DFT results

Formula, Space group, System, Functional, Remark, net magnetization [μ_B/atom]
C₁₄H₂₂CuN₄, #2, at a pressure of 0.5 GPa, PBEsol+SOC, -, 0.02
Li₄Ca₇LaNi₄N₈, #81, -, r2SCAN meta-GGA, -, 0.12
Bi2OsO6, P-1, -, r2SCAN meta-GGA, -, 0.00
Li2NiW2O8, P-1, -, r2SCAN+U, -, 0.00
WTc₂Si, #8, -, r2SCAN meta-GGA, -, 0.00
Na2Pd2In, Immm, -, r2SCAN+rVV10, -, 0.00
ZrFeCo₄, #216, -, DFT (PBEsol), -, 1.24
Zn3WN4, Pmn21, -, HSE06+D3, -, 0.00
eta-Mn₃N₂, -, -, r2SCAN meta-GGA, -, 0.00
MgSb₂, #98, -, r2SCAN meta-GGA, -, 0.00
In₆B, #6, -, r2SCAN meta-GGA, -, 0.00
Ta₂Fe₃Ir, #194, -, r2SCAN meta-GGA, -, 0.00
BiCdO₂Br, #62, -, HSE06+D3, -, 0.00
Mn₅Ge₄O₁₈, #113, -, r2SCAN meta-GGA, the magnetic order is undecided, 0.00
Ti₃MoN₅, #187, -, r2SCAN meta-GGA, -, 0.00
LaYMg₃, #74, -, r2SCAN meta-GGA, -, 0.04